Simulation summary

We ran HSE12 on trigonal BaHfP2O8 in P-3m1, #164 and found that its volume of the conventional unit cell (12 atoms) is 179.3 Å³.
When tetragonal ZrSi2C3 in I-4m2, #119 is calculated with r²SCAN, the volume of the conventional unit cell is 147.0 Å³, the number of atoms in the cell is 12 and the volume per atom is 12.25 Å³.
We ran r2SCAN+rVV10 on tetragonal YCuIn2 in I4/mmm, #139 and found that its unit cell volume (Z = 4) is 336.5 Å³.
When orthorhombic TaTi2Co6 in C222, #21 is calculated with MACE-MPA-0 (machine-learned potential), the cell volume V is 226.3 Å³ and the number of atoms in the cell is 18.